DFT results

At the r2SCAN+rVV10 level, MgHgTe₂ (P4̄m2, no. 115) shows a Hg 5d orbital occupancy per atom of 10, a band center ε_5d − E_VBM of occupied Hg states of -6.54 eV, a Te 5s orbital occupancy per atom of 1.9, a band center ε_5s − E_VBM of occupied Te states of -10.75 eV, a Te 5p orbital occupancy per atom of 5.1 and a band center ε_5p − E_VBM of occupied Te states of -1.90 eV.

At the r2SCAN meta-GGA level, Pd₂Pt₅Sn (Pbam, no. 55) shows a Pd 4d orbital occupancy per atom of 9.3, a band center ε_4d − EF of occupied Pd states of -2.91 eV, a Pt 5d orbital occupancy per atom of 9.0, a band center ε_5d − EF of occupied Pt states of -3.14 eV, a Sn 5s orbital occupancy per atom of 1.3 and a band center ε_5s − EF of occupied Sn states of -8.70 eV.

At the r2SCAN+rVV10 level, Rb₂Li₂NpTe₄ (C2/m, no. 12) shows a Rb 4p orbital occupancy per atom of 6.0, a band center ε_4p − E_VBM of occupied Rb states of -10.85 eV, a Np 6d orbital occupancy per atom of 2.3, a Np 5f orbital occupancy per atom of 4.0, a band center ε_5f − E_VBM of occupied Np states of -0.81 eV and a Te 5s orbital occupancy per atom of 1.7.

According to r2SCAN meta-GGA, Y₂RhIn (P4/mmm, no. 123) has an Y 4d orbital occupancy per atom of 2.0, a band center ε_4d − EF of occupied Y states of -2.25 eV, a Rh 4d orbital occupancy per atom of 8.4, a band center ε_4d − EF of occupied Rh states of -2.49 eV, an In 5s orbital occupancy per atom of 1.2 and a band center ε_5s − EF of occupied In states of -5.75 eV.

According to r2SCAN meta-GGA, Ag3TeS (R-3) has an Ag 4d orbital occupancy per atom of 9.8, a band center ε_4d − EF of occupied Ag states of -3.97 eV, a Te 5s orbital occupancy per atom of 1.9, a band center ε_5s − EF of occupied Te states of -11.00 eV, a Te 5p orbital occupancy per atom of 4.6 and a band center ε_5p − EF of occupied Te states of -2.32 eV.

At the r2SCAN meta-GGA level, Nb4GaGeC2 (P-6m2) shows a Ge 4s orbital occupancy per atom of 1.3, a band center ε_4s − EF of occupied Ge states of -9.07 eV, a Ge 4p orbital occupancy per atom of 2.7, a band center ε_4p − EF of occupied Ge states of -3.32 eV, a C 2p orbital occupancy per atom of 3.1 and a band center ε_2p − EF of occupied C states of -4.70 eV.

At the r2SCAN+rVV10 level, RbVPS₅ (C2/m, no. 12) shows a Rb 4p orbital occupancy per atom of 6.0, a band center ε_4p − E_VBM of occupied Rb states of -10.50 eV, a V 3d orbital occupancy per atom of 3.7, a band center ε_3d − E_VBM of occupied V states of -2.67 eV, a P 3p orbital occupancy per atom of 2.8 and a S 3p orbital occupancy per atom of 4.6.

According to r2SCAN meta-GGA, LaHoPdSe₃ (P2₁/m, no. 11) has a La 5d orbital occupancy per atom of 1.8, a La 4f orbital occupancy per atom of 0.2, a band center ε_4f − E_VBM of occupied La states of -2.13 eV, a Ho 5d orbital occupancy per atom of 1.9, a Pd 4d orbital occupancy per atom of 9.3 and a band center ε_4d − E_VBM of occupied Pd states of -2.22 eV.

At the r2SCAN meta-GGA level, La₂CuAuAl₆ (P4mm, no. 99) shows a La 5d orbital occupancy per atom of 2.3, a band center ε_5d − EF of occupied La states of -2.13 eV, a La 4f orbital occupancy per atom of 0.1, a band center ε_4f − EF of occupied La states of -1.63 eV, a Cu 3d orbital occupancy per atom of 9.7 and a band center ε_3d − EF of occupied Cu states of -3.57 eV.

At the r2SCAN meta-GGA level, double perovskite Sr₂TmSbO₆ shows an O 2p orbital occupancy per atom of 5.1 and a band center ε_2p − E_VBM of occupied O states of -1.55 eV.

At the r2SCAN meta-GGA level, Y₂ZnS₄ (Fd3̄m, no. 227) shows an Y 4d orbital occupancy per atom of 1.7, a Zn 3d orbital occupancy per atom of 10, a band center ε_3d − E_VBM of occupied Zn states of -6.03 eV, a S 3p orbital occupancy per atom of 4.9 and a band center ε_3p − E_VBM of occupied S states of -1.79 eV.

According to r2SCAN meta-GGA, Cu₂Zn₈Al (C2/m, no. 12) has a Cu 3d orbital occupancy per atom of 9.8, a band center ε_3d − EF of occupied Cu states of -3.53 eV, a Zn 3d orbital occupancy per atom of 10, a band center ε_3d − EF of occupied Zn states of -8.00 eV, an Al 3p orbital occupancy per atom of 3.5 and a band center ε_3p − EF of occupied Al states of -4.31 eV.

According to r2SCAN+rVV10, BaPb₂As₂ (R3̄m, no. 166) has a Ba 5p orbital occupancy per atom of 6.0, a band center ε_5p − EF of occupied Ba states of -13.76 eV, a Pb 6s orbital occupancy per atom of 1.8, a band center ε_6s − EF of occupied Pb states of -8.31 eV, a Pb 6p orbital occupancy per atom of 2.0 and an As 4s orbital occupancy per atom of 1.7.

According to r2SCAN meta-GGA, Sr₂Zn₅Ge (Cmcm, no. 63) has a Zn 3d orbital occupancy per atom of 10, a band center ε_3d − EF of occupied Zn states of -7.35 eV, a Ge 4s orbital occupancy per atom of 1.8, a band center ε_4s − EF of occupied Ge states of -8.12 eV, a Ge 4p orbital occupancy per atom of 4.1 and a band center ε_4p − EF of occupied Ge states of -1.83 eV.

At the r2SCAN+rVV10 level, C₁₅H₁₃Cl₂N₃O₅Pt (P1̄, no. 2) shows a C 2p orbital occupancy per atom of 2.6, a band center ε_2p − E_VBM of occupied C states of -5.95 eV, an O 2p orbital occupancy per atom of 4.7, a band center ε_2p − E_VBM of occupied O states of -4.48 eV, a Cl 3p orbital occupancy per atom of 3.5 and a band center ε_3p − E_VBM of occupied Cl states of -3.78 eV.

According to r2SCAN+rVV10, BaAsSe₃ (P2₁/c, no. 14) has a Ba 5p orbital occupancy per atom of 6.0, a band center ε_5p − E_VBM of occupied Ba states of -12.16 eV, an As 4s orbital occupancy per atom of 1.5, a band center ε_4s − E_VBM of occupied As states of -11.96 eV, an As 4p orbital occupancy per atom of 3.0 and a Se 4p orbital occupancy per atom of 4.7.

At the r2SCAN meta-GGA level, TiCo6Ga5 (Cmmm) shows a Ga 4p orbital occupancy per atom of 2.4 and a band center ε_4p − EF of occupied Ga states of -4.42 eV.

According to r2SCAN meta-GGA, Pt₂InS₃ (P3̄m1, no. 164) has a Pt 5d orbital occupancy per atom of 8.6, a band center ε_5d − EF of occupied Pt states of -4.46 eV, an In 5s orbital occupancy per atom of 1.6, a band center ε_5s − EF of occupied In states of -4.93 eV, an In 5p orbital occupancy per atom of 1.4 and a S 3p orbital occupancy per atom of 4.4.

At the r2SCAN meta-GGA level, Y2PdZn3Ga4 (P-4m2) shows an Y 4d orbital occupancy per atom of 2.2, a band center ε_4d − EF of occupied Y states of -2.28 eV, a Pd 4d orbital occupancy per atom of 9.3, a band center ε_4d − EF of occupied Pd states of -3.36 eV, a Zn 3d orbital occupancy per atom of 9.9 and a band center ε_3d − EF of occupied Zn states of -7.75 eV.

At the r2SCAN meta-GGA level, BaCuO2(O2) (P-1) shows a Ba 5p orbital occupancy per atom of 5.9, a band center ε_5p − E_VBM of occupied Ba states of -10.67 eV, a Cu 3d orbital occupancy per atom of 9.0, a band center ε_3d − E_VBM of occupied Cu states of -3.10 eV, an O 2p orbital occupancy per atom of 4.6 and a band center ε_2p − E_VBM of occupied O states of -3.18 eV.

At the r2SCAN meta-GGA level, Sr₆IrGa (Amm2, no. 38) shows an Ir 5d orbital occupancy per atom of 8.6, a band center ε_5d − EF of occupied Ir states of -2.27 eV, a Ga 4s orbital occupancy per atom of 1.6, a band center ε_4s − EF of occupied Ga states of -6.23 eV, a Ga 4p orbital occupancy per atom of 2.8 and a band center ε_4p − EF of occupied Ga states of -2.30 eV.

At the r2SCAN meta-GGA level, Ca₅RhPd₂ (Pbam, no. 55) shows a Rh 4d orbital occupancy per atom of 9.2, a band center ε_4d − EF of occupied Rh states of -1.73 eV, a Pd 4d orbital occupancy per atom of 9.7 and a band center ε_4d − EF of occupied Pd states of -2.67 eV.

At the r2SCAN+rVV10 level, Y3MnTe (P21/m) shows a Te 5p orbital occupancy per atom of 4.4 and a band center ε_5p − EF of occupied Te states of -4.35 eV.

At the r2SCAN+rVV10 level, BaYAuTe₃ (C2/m, no. 12) shows a Ba 5p orbital occupancy per atom of 6.0, a band center ε_5p − E_VBM of occupied Ba states of -13.44 eV, an Y 4d orbital occupancy per atom of 1.9, an Au 5d orbital occupancy per atom of 9.8, a band center ε_5d − E_VBM of occupied Au states of -3.95 eV and a Te 5s orbital occupancy per atom of 1.8.

At the r2SCAN meta-GGA level, Pd6Ag5As (Immm) shows a Pd 4d orbital occupancy per atom of 9.4, a band center ε_4d − EF of occupied Pd states of -2.55 eV, an Ag 4d orbital occupancy per atom of 9.8, a band center ε_4d − EF of occupied Ag states of -4.34 eV, an As 4s orbital occupancy per atom of 1.6 and a band center ε_4s − EF of occupied As states of -12.10 eV.

According to r2SCAN+rVV10, BiSn₃Te₆ (P2₁/m, no. 11) has a Te 5s orbital occupancy per atom of 1.8, a band center ε_5s − EF of occupied Te states of -11.06 eV, a Te 5p orbital occupancy per atom of 4.3 and a band center ε_5p − EF of occupied Te states of -2.50 eV.

At the r2SCAN+rVV10 level, MnTi₄Te₈ (C2/m, no. 12) shows a Te 5p orbital occupancy per atom of 4.5 and a band center ε_5p − EF of occupied Te states of -3.11 eV.

At the r2SCAN+rVV10 level, C₁₂H₁₈Cl₂N₂O₂ (P1̄, no. 2) shows a N 2p orbital occupancy per atom of 2.8, a band center ε_2p − E_VBM of occupied N states of -6.12 eV, a Cl 3p orbital occupancy per atom of 5.7 and a band center ε_3p − E_VBM of occupied Cl states of -0.44 eV.

At the r2SCAN meta-GGA level, Sr2RuIrIn4 (Amm2) shows an In 5p orbital occupancy per atom of 2.2 and a band center ε_5p − EF of occupied In states of -2.60 eV.

At the r2SCAN meta-GGA level, Sc₃MgRu₄ (R3̄m, no. 166) shows a Sc 3d orbital occupancy per atom of 1.8, a band center ε_3d − EF of occupied Sc states of -1.84 eV, a Ru 4d orbital occupancy per atom of 7.6 and a band center ε_4d − EF of occupied Ru states of -1.62 eV.

At the r2SCAN meta-GGA level, Ag₁₁In₉ (P2/m, no. 10) shows an Ag 4d orbital occupancy per atom of 9.8, a band center ε_4d − EF of occupied Ag states of -5.35 eV, an In 5s orbital occupancy per atom of 1.3, a band center ε_5s − EF of occupied In states of -5.61 eV, an In 5p orbital occupancy per atom of 2.2 and a band center ε_5p − EF of occupied In states of -3.24 eV.

According to r2SCAN+rVV10, Ba₂CuAgN (P2₁/m, no. 11) has a Ba 5p orbital occupancy per atom of 6.0, a band center ε_5p − EF of occupied Ba states of -13.72 eV, a Cu 3d orbital occupancy per atom of 9.7, a band center ε_3d − EF of occupied Cu states of -3.17 eV, an Ag 4d orbital occupancy per atom of 9.9 and a band center ε_4d − EF of occupied Ag states of -5.24 eV.